Calculated properties

HSE predicts that monoclinic RbGeCl3 (P21/m, no. 11) has a unit cell volume of 333.0 Å³, a number of formula units Z of 2 and a volume per atom of 33.30 Å³.
r²SCAN gives cubic LaAgZn6Al4Ta4O24 (P23, no. 195) a volume of the unit cell of 412.4 Å³ and a number of atoms in the cell of 40.
LDA gives zinc-blende SiGe (F-43m, no. 216) (remark: doubtful) a conventional cell volume of 165.9 Å³ and a number of formula units Z of 4.
r²SCAN predicts that alpha-WO3 (P4/nmm, no. 129) has a cell volume of 112.1 Å³ and a number of formula units Z of 2.
GGA-PBE predicts that cubic BP has a cell volume V of 94.15 Å³, a number of atoms in the cell of 8 and a volume per atom of 11.77 Å³.
r²SCAN predicts that monoclinic RbAg2NbS4 (C2, no. 5) has a volume of the unit cell (Z = 4) of 915.8 Å³ and a volume per atom of 28.62 Å³.
r²SCAN gives trigonal Zn4SSeTe2 (P3m1, no. 156) a volume of the conventional unit cell of 198.3 Å³ and a number of formula units Z of 1.
r²SCAN predicts that TiMo2Zr6N3 (C2/m) has a volume of the unit cell (Z = 2) of 403.0 Å³.
BLYP+D3(BJ) gives zinc-blende ZnS a conventional cell volume of 156.1 Å³ and a number of atoms in the cell of 8.
PET-OMAD-S (machine-learned potential) predicts that NaCl2 (C2/m) has a cell volume V of 296.7 Å³, a number of formula units Z of 4 and a volume per atom of 24.73 Å³.
GGA-PBE gives HfNbN2 (Pmmn) a unit-cell volume (Z = 2) of 89.42 Å³ and a volume per atom of 11.18 Å³.
r2SCAN+rVV10 gives rock-salt YP a unit cell volume (8 atoms) of 181.8 Å³.
r²SCAN predicts that tetragonal HfTiMnRh (P4mm, no. 99) has a cell volume (Z = 1) of 60.12 Å³.
r2SCAN+rVV10 gives C15H10N2O2S (Cc) a unit-cell volume of 1278 Å³ and a number of formula units Z of 4.
MACE-MPA-0 (machine-learned potential) gives monoclinic La2NiSnO6 (P21/c, no. 14) a conventional cell volume (Z = 2) of 265.0 Å³ and a volume per atom of 13.25 Å³.
MS2 gives jeppeite (K2Ti6O13) a cell volume V of 533.0 Å³ and a number of formula units Z of 2.
GGA-PBEsol predicts that trigonal RhCu2Al3 (P-3m1, no. 164) has a unit-cell volume of 77.81 Å³ and a number of formula units Z of 1.
r²SCAN predicts that KBaBi (P63/mmc) has a cell volume V of 245.8 Å³ and a number of formula units Z of 2.
r2SCAN+rVV10 gives orthorhombic CdZn3S2Se2 (Amm2, no. 38) a unit-cell volume of 355.5 Å³ and a number of formula units Z of 2.
r2SCAN+D3(BJ) predicts that Zn4Si (I-42m) has a cell volume V of 164.5 Å³ and a number of formula units Z of 2.
MACE-MPA-0 (machine-learned potential) predicts that trigonal TiMoSi2C4 (P3m1, no. 156) has a unit-cell volume (8 atoms) of 93.31 Å³.
PET-OMat-S (machine-learned potential) predicts that SrIn4As2 (C2/m) has a conventional cell volume (Z = 2) of 389.7 Å³ and a volume per atom of 27.83 Å³.
PET-OMAD-S+D3(BJ) (machine-learned potential) gives monoclinic SnSSe (P21/m, no. 11) (remark: doubtful: it relaxed to a cell whose proportions differ from the given one's by over 8%) a unit-cell volume (6 atoms) of 134.0 Å³ and a volume per atom of 22.33 Å³.
r²SCAN predicts that monoclinic Ag2InSbSe4 (C2, no. 5) has a volume of the unit cell (16 atoms) of 472.7 Å³.
r²SCAN gives cubic Pu4As3P (Pm-3m, no. 221) a cell volume of 202.2 Å³ and a number of formula units Z of 1.
BEEF-vdW gives IrPd2Zn3 (Cmmm) a cell volume V of 174.0 Å³ and a number of formula units Z of 2.
r²SCAN predicts that monoclinic Hf2Mo2C3 (C2/m, no. 12) has a unit cell volume (Z = 2) of 178.1 Å³.
PBEsol+D3 predicts that monoclinic Ag2SiS3 (Cc, no. 9) has a unit cell volume (Z = 4) of 478.0 Å³ and a volume per atom of 19.92 Å³.
r2SCAN+rVV10 gives monoclinic ordered Mg0.8Zn0.2Se (P21, no. 4) a unit-cell volume of 506.2 Å³ and a number of atoms in the cell of 20.
r2SCAN+rVV10 gives Sc2Te2Se (R-3m) a cell volume (hexagonal axes) of 411.9 Å³, a number of atoms in the cell of 15 and a volume per atom of 27.46 Å³.
PBEsol+U gives rhombohedral AuScO2 (R-3m, no. 166) a volume of the unit cell (hexagonal axes) of 162.5 Å³, a number of formula units Z of 3 and a volume per atom of 13.54 Å³.
HSE predicts that monoclinic Ba5Lu2Hf5O18 (P21, no. 4) has a volume of the unit cell of 860.4 Å³ and a number of formula units Z of 2.